First-principles data

compound & symmetry & theory & result \\
\hline
Mg₅Zn₄Ga & P4/mmm, no. 123 & DFT-r2SCAN & conventional cell volume 176.3 Å³; number of formula units Z 1 \\
SnGeSb₂Se₅ & R3m, no. 160 & DFT (LDA) & conventional cell volume (hexagonal axes) 679.8 Å³; number of atoms in the cell 27 \\
La3Al4Sn2 & C2/m & DFT-r2SCAN & conventional cell volume (Z = 2) 475.1 Å³ \\
Ta2Ir5Si & P-4m2 & DFT-r2SCAN & conventional cell volume 1109 Å³; number of atoms in the cell 72 \\
TaNb₄C₅ & P6̄m2, no. 187 & DFT-r2SCAN & conventional cell volume (10 atoms) 115.9 Å³ \\
Ge₂VBr₆ & C2/m, no. 12 & r2SCAN+U+rVV10 & conventional cell volume (18 atoms) 507.4 Å³; volume per atom 28.19 Å³ \\
NaLiMgSe₂ & P3m1, no. 156 & DFT-HSE06 & conventional cell volume 112.2 Å³; number of atoms in the cell 5; volume per atom 22.43 Å³ \\
Sc2Ga3AlN6 & P2/m & SevenNet-l3i5 (machine-learned potential) & conventional cell volume (12 atoms) 122.9 Å³; volume per atom 10.24 Å³ \\
BaEu5Ca2Mg4 & I4/mmm & MACE-MPA-0 (machine-learned potential) & conventional cell volume (24 atoms) 897.0 Å³ \\
Y₂Mn₃FeAl₄C₂ & Fmmm, no. 69 & PET-OMat-S (machine-learned potential) & conventional cell volume 678.0 Å³; number of atoms in the cell 48; volume per atom 14.13 Å³ \\
CoNiPAs & Pmm2, no. 25 & MACE-MPA-0 (machine-learned potential) & conventional cell volume (8 atoms) 105.3 Å³ \\
Mo₆AlPt & Pm3̄, no. 200 & PET-OMat-S (machine-learned potential) & conventional cell volume (Z = 1) 124.3 Å³; volume per atom 15.53 Å³ \\
CoPt & Pm3̄m, no. 221 & revTPSS & conventional cell volume 26.39 Å³; number of formula units Z 1 \\
Mg₃Pd₅Ti₃O₁₉ & P1̄, no. 2 & r2SCAN+U & conventional cell volume 666.6 Å³; number of formula units Z 2; volume per atom 11.11 Å³ \\
SmFeCo & Imma, no. 74 & DFT-r2SCAN & conventional cell volume (12 atoms) 198.7 Å³ \\
BaSn & P6₃/mmc, no. 194 & DFT-PBEsol & conventional cell volume 166.5 Å³; number of formula units Z 2 \\
AuCoP & F4̄3m, no. 216 & DFT-PBEsol & conventional cell volume 172.5 Å³; number of atoms in the cell 12 \\
HfSnO₃ & R3̄, no. 148 & r2SCAN+rVV10 & conventional cell volume (hexagonal axes, Z = 6) 510.3 Å³ \\
Cd₃HgSe₄ & Cm, no. 8 & Stillinger-Weber (force field) & conventional cell volume 444.7 Å³; number of formula units Z 2; volume per atom 27.80 Å³ \\
HfTi₂V₂N₅ & I4/mmm, no. 139 & MACE-MPA-0 (machine-learned potential) & conventional cell volume 196.3 Å³; number of formula units Z 2 \\
Cu4MgSn & C2/m & DFT-r2SCAN & conventional cell volume (Z = 2) 172.2 Å³ \\
SrNi₄As₆ & C2/c, no. 15 & DFT-PBE & conventional cell volume (Z = 4) 769.1 Å³; volume per atom 17.48 Å³ \\
Ru₂NiCu₃ & P3̄m1, no. 164 & DFT-PBE & conventional cell volume (6 atoms) 75.68 Å³ \\
K₂IrO₃ & Immm, no. 71 & DFT-r2SCAN & conventional cell volume 205.0 Å³; number of atoms in the cell 12 \\